Computed values

compound & space group & system & theory & remark & result \\
\hline
MgSiAsP & No. 24 & Mg vacancy (V_{Mg}), in the growth limit that most favours this defect & r2SCAN with HSE06 band edges & further charges may be stable & formation energy with Fermi level at valence band top (charge +2) 2.18 eV; formation energy with Fermi level at valence band top (charge +1) 2.35 eV; formation energy with Fermi level at valence band top (charge 0) 2.76 eV; formation energy with Fermi level at valence band top (charge -1) 3.39 eV; formation energy with Fermi level at valence band top (charge -2) 4.09 eV \\
Sr2MgSb2 & Cmc21 & Sr on Mg's site, in the growth that favours it most & r2SCAN+rVV10 with HSE06 band edges & - & formation energy with Fermi level at valence band top (charge 0) 0.84 eV \\
Be4Te3Se & No. 115 & H in an interstitial position (H_{i}), in the growth limit that most favours this defect & r2SCAN with HSE06 band edges & - & formation energy with Fermi level at valence band top (charge +1) 1.33 eV; formation energy with Fermi level at valence band top (charge 0) 2.61 eV; formation energy with Fermi level at valence band top (charge -1) 3.21 eV \\
Al6C3N2 & R-3m & interstitial C, in the growth that favours it most & r2SCAN with HSE06 band edges & further charges may be stable & formation energy with Fermi level at valence band top (charge -2) 3.39 eV \\
α-beryllium iodide & - & I vacancy (V_{I}), μ_i fixed by the host's decomposition phases & r2SCAN+rVV10 with HSE06 band edges & - & formation energy with Fermi level at valence band top (charge +1) -0.39 eV; formation energy with Fermi level at valence band top (charge 0) 2.02 eV; formation energy with Fermi level at valence band top (charge -1) 5.39 eV \\
AuGaS2 & No. 9 & Mg dopant on a Ga site (Mg_{Ga}), in the growth limit that most favours this defect & r2SCAN with HSE06 band edges & - & formation energy with Fermi level at valence band top (charge 0) 1.06 eV; formation energy with Fermi level at valence band top (charge -1) 1.13 eV \\
Ag2InAlTe4 & No. 82 & H in an interstitial position (H_{i}), in the growth limit that most favours this defect & r2SCAN+rVV10 with HSE06 band edges & - & formation energy with Fermi level at valence band top (charge +1) 1.10 eV; formation energy with Fermi level at valence band top (charge -1) 2.64 eV; formation energy with Fermi level at valence band top (charge -2) 5.06 eV \\
Zn(NH3)CO3 & No. 33 & F dopant on an O site (F_{O}), 4a position, fractional coordinates 0.22, 0.97, 0.17, equilibrated with the crystal's decomposition phases & r2SCAN+rVV10 with HSE06 band edges & - & formation energy with Fermi level at valence band top (charge +1) -0.76 eV; formation energy with Fermi level at valence band top (charge 0) 2.84 eV; formation energy with Fermi level at valence band top (charge -1) 5.55 eV \\